First-principles data

Calculations on ordered Ta0.5Nb0.5Co2 (P-3m1) with DFT-r2SCAN (remark: doubtful: the cells may be in different spin or electronic states, so their differences needn't come from the stated change) yield an E_VRH of 140.8 GPa.